First-principles data

We ran r²SCAN+rVV10 on Pa2Se4Cl [#46] and found that its spontaneous magnetization is 0.059 T and its spin polarisation at the Fermi level is 100 %.

We ran r2SCAN on the iron palladium germanide Fe2Pd8Ge [#12] and found that its spontaneous magnetization is 0.61 T and its spin polarisation at the Fermi level is -42 %.

We ran r2SCAN on RhPd12Pt3 intermetallic [#123] and found that its spontaneous magnetization is 0.33 T and its spin polarisation at the Fermi level is -38 %.

When EuCl3·6H2O [#13] is calculated with r²SCAN+rVV10, the spontaneous magnetization is 0.29 T.

We ran r2SCAN on Cr2GeS4 [Fd-3m] and found that its spontaneous magnetization is 0.51 T and its spin polarisation at the Fermi level is 100 %.

We ran r²SCAN+U on Fe2(O2)F5 [Imma] and found that its spontaneous magnetization is 0.10 T.

We ran r2SCAN on Ba2CoReO6 [Fm-3m] and found that its spontaneous magnetization is 0.00 T.

When the manganese cobalt zinc carbide MnCo2ZnC [#123] is calculated with r2SCAN, the spontaneous magnetization is 1.21 T and the spin polarisation at the Fermi level is -54 %.

When Ga2CrPuO8 [Cmmm] is calculated with r²SCAN+U, the spontaneous magnetization is 0.36 T.

When the magnesium zinc ruthenium oxide Mg2ZnRuO6 [#146] is calculated with r2SCAN, the spontaneous magnetization is 0.22 T and the spin polarisation at the Fermi level is 100 %.

When CrTlGeTe3 [#11] is calculated with r²SCAN+rVV10, the spontaneous magnetization is 0.20 T and the spin polarisation at the Fermi level is 90 %.

We ran r²SCAN+U on the cerium yttrium neptunium oxide CeY2NpO8 [#47] and found that its spontaneous magnetization is 0.076 T.

When FeGa4Al intermetallic [#140] is calculated with r2SCAN, the spontaneous magnetization is 0.21 T and the spin polarisation at the Fermi level is -34 %.

When the cesium tantalum nickel selenide Cs2TaNiSe4 [#15] is calculated with r²SCAN+rVV10, the spontaneous magnetization is 0.045 T.

When the strontium manganese titanium oxide Sr2MnTiO6 [#225] is calculated with r²SCAN+U, the spontaneous magnetization is 0.00 T.

We ran r2SCAN on the titanium copper phosphide Ti27CuP16 [#8] and found that its spontaneous magnetization is 0.023 T and its spin polarisation at the Fermi level is 2 %.

When the barium indium neptunium bromide BaInNpBr6 [#163] is calculated with r²SCAN+U, the spontaneous magnetization is 0.13 T.

We ran r²SCAN+U on PuVF6 [P-1] and found that its spontaneous magnetization is 0.74 T.

We ran r2SCAN on the cesium barium neptunium oxide Cs2BaNpO6 [#225] and found that its spontaneous magnetization is 0.059 T and its spin polarisation at the Fermi level is -98 %.

We ran r2SCAN on Ba2Y3Sn4 [P21/c] and found that its spontaneous magnetization is 0.035 T and its spin polarisation at the Fermi level is -15 %.

When Ni8RuS8 [Fm-3m] is calculated with r2SCAN, the spontaneous magnetization is 0.11 T and the spin polarisation at the Fermi level is 48 %.

When Yb2Se3O12 [#14] is calculated with r2SCAN, the spontaneous magnetization is 0.082 T.

When Ta4GaTe4Se4 [#216] is calculated with r²SCAN+rVV10, the spontaneous magnetization is 0.033 T.

When Eu2(CN2)F2 [P-3m1] is calculated with r2SCAN, the spontaneous magnetization is 1.41 T.